According to r²SCAN with HSE06 band edges, an interstitial H atom in Cu$_{2}$HgS$_{2}$Se$_{2}$Si [Fmm2] has a transition level ε(+/−) measured from the VBM of 1.09 eV and a transition level ε(+/−) measured down from the CBM of 0.23 eV.